{"formula": "Ag2Co5", "sg": "I4/mmm", "xc": "DFT (r2SCAN)", "remark": "doubtful: it relaxed to a cell whose proportions differ from the given one's by over 8%; without LO-TO splitting", "highest-frequency Γ mode without LO–TO splitting [cm-1]": 249}
{"formula": "Ca₇NiIr₂O₁₂ (calcium nickel iridium oxide)", "sg": "R32, no. 155", "xc": "r2SCAN+U", "calculated bandgap energy [eV]": 0.00}